Calculated properties

Sr₂ZnO₂(SeO₄) (P2₁/c, No. 14) by r2SCAN → cell volume V (Z = 4) 612.4 Å³
Hf₃SiCN₃ (P4mm, No. 99) by r2SCAN → volume of the unit cell 91.95 Å³, number of formula units Z 1
CdPbO2 (P4/nmm) by rev-vdW-DF2 → cell volume V 138.5 Å³, number of atoms in the cell 8
Ba₃SrAu₂O₄I₂ (Cm, No. 8) by optB88-vdW → unit cell volume 674.9 Å³, number of atoms in the cell 24, volume per atom 28.12 Å³
Pt₅Ge (P1̄, No. 2) by PET-OMAD-S (machine-learned potential) → volume of the conventional unit cell 90.20 Å³, number of atoms in the cell 6, volume per atom 15.03 Å³
Al₃InN₄ (P4̄3m, No. 215) by SCAN+rVV10 → unit-cell volume 91.86 Å³, number of formula units Z 1
Cu₃Pt₂Ag₄ (Fmm2, No. 42) by PBEsol → cell volume 524.1 Å³, number of formula units Z 4, volume per atom 14.56 Å³
ScGaO₃ (R3̄, No. 148) by r2SCAN → unit cell volume (hexagonal axes) 319.2 Å³, number of formula units Z 6
CoNi₂Al₃ (P3̄m1, No. 164) by MACE-MPA-0 (machine-learned potential) → cell volume (Z = 1) 71.32 Å³, volume per atom 11.89 Å³
Ba3ScAlO6 (Cmcm) by PBEsol → unit cell volume 681.8 Å³, number of formula units Z 4
Sc₂WN₄ (Imma, No. 74) by r²SCAN+rVV10 → volume of the unit cell (Z = 8) 689.4 Å³
Ca₃Y (Cmmm, No. 65) by r2SCAN → volume of the unit cell 318.3 Å³, number of atoms in the cell 8
Pd₃CuNi₂In₆ (R3̄, No. 148) by OFR2 → unit cell volume (hexagonal axes) 674.0 Å³, number of atoms in the cell 36, volume per atom 18.72 Å³
quartz (silica) (P3₁21, No. 152) by rigid-ion Morse (force field) → cell volume V 114.1 Å³, number of formula units Z 3
Ag₃Cu₃Sn₂ (Pmm2, No. 25) by vdW-DF-C09 → cell volume V 130.0 Å³, number of formula units Z 1
Ba₂Sr₄V₃W₃O₁₈ (R3̄, No. 148) by r²SCANh → conventional cell volume (hexagonal axes) 1162 Å³, number of formula units Z 3